DFT results

## In5Cl9 in R-3c
PBEsol results
unit cell volume (hexagonal axes, 84 atoms): 2257 Å³

## cubic SnNiNb in F4̄3m, #216
HSE12s results
unit cell volume: 209.2 Å³
number of formula units Z: 4
volume per atom: 17.43 Å³

## trigonal sulphur in P3₁21, #152
LAK results
remark: doubtful: it relaxed to a cell whose proportions differ from the given one's by over 8%
unit cell volume: 78.88 Å³
number of atoms in the cell: 3
volume per atom: 26.29 Å³

## trigonal Pb₅Sn₂Si in P3m1, #156
LDA results
unit cell volume: 287.2 Å³
number of formula units Z: 1

## monoclinic GaAl₅P₂As₄ in C2, #5
PBEsol results
unit cell volume (24 atoms): 419.3 Å³
volume per atom: 17.47 Å³

## rhombohedral Y₄LaSe₅ in R3̄m, #166
r²SCAN results
unit cell volume (hexagonal axes): 742.7 Å³
number of formula units Z: 3
volume per atom: 24.76 Å³

## orthorhombic beryllia in Fdd2, #43
r²SCAN results
unit cell volume: 125.3 Å³
number of formula units Z: 8

## orthorhombic TiMg₄Na in Pmma, #51
r2SCAN+rVV10 results
unit cell volume: 269.2 Å³
number of formula units Z: 2

## trigonal NbWS₂Se₂ in P3m1, #156
PBE+D3(BJ) results
unit cell volume (6 atoms): 114.8 Å³

## CaMgNH in I41md
PBE results
unit cell volume: 217.4 Å³
number of formula units Z: 4

## orthorhombic AlNi₃Y₄ in Pmm2, #25
r²SCAN results
unit cell volume: 170.0 Å³
number of formula units Z: 1

## C7H12Cl3CuNO in P-1
r2SCAN+rVV10 results
unit cell volume: 540.5 Å³
number of formula units Z: 2

## orthorhombic lithium ozonide in Cmcm, #63
r²SCAN results
unit cell volume (Z = 4): 154.9 Å³

## tetragonal Ag₂Mg₃H₂ in I4/mmm, #139
r²SCAN results
unit cell volume (Z = 2): 199.1 Å³
volume per atom: 14.22 Å³

## ReMnSr₂O₆ double perovskite
r²SCAN results
unit cell volume (Z = 2): 251.2 Å³
volume per atom: 12.56 Å³

## TaIrCu4 in F-43m
BLYP results
unit cell volume: 322.9 Å³
number of atoms in the cell: 24

## tetragonal AlCuAg₂ in I4̄m2, #119
rVV10 results
unit cell volume (Z = 2): 127.1 Å³

## B2 rubidium iodide
LDA results
unit cell volume: 76.69 Å³
number of formula units Z: 1

## monoclinic Zn₅Mn₂ in C2/c, #15
r²SCAN results
unit cell volume (28 atoms): 395.6 Å³

## trigonal Sn₆CuCo₅ in P3̄m1, #164
MS2 results
unit cell volume: 199.8 Å³
number of formula units Z: 1
volume per atom: 16.65 Å³

## LaIrIn2 in Cmcm
r²SCAN results
unit cell volume (16 atoms): 373.9 Å³
volume per atom: 23.37 Å³

## MgAg5 in P-62m
PBEsol results
unit cell volume: 101.1 Å³
number of atoms in the cell: 6

## otavite (cadmium carbonate)
MACE-MPA-0 (machine-learned potential) results
unit cell volume (hexagonal axes): 359.4 Å³
number of atoms in the cell: 30

## trigonal germanium ditelluride in P3m1, #156
r2SCAN+D4 results
unit cell volume (Z = 3): 267.7 Å³
volume per atom: 29.74 Å³